r2SCAN+rVV10 shifted to the HSE06 gap run on vanadium trifluoride oxide (#33) finished: photon energy hν at the 1 per micron onset of direct absorption = 5.14 eV, calculated absorption onset energy minus bandgap = 0.03 eV, photon energy hν at the 10 per micron onset of direct absorption = 5.80 eV, linear absorption coefficient (direct transitions, 589 nm) = 0.00 per μm, ideal PCE at 0.5 μm absorber thickness (direct transitions only) = 0.0 %
r2SCAN shifted to the HSE06 gap run on TlScCr2O8 (P-3m1) finished: photon energy hν at the 1 per micron onset of direct absorption = 3.91 eV, calculated absorption onset energy minus bandgap = 0.20 eV, photon energy hν at the 10 per micron onset of direct absorption = 4.00 eV, linear absorption coefficient (direct transitions, 589 nm) = 0.00 per μm, ideal PCE at 0.5 μm absorber thickness (direct transitions only) = 0.1 %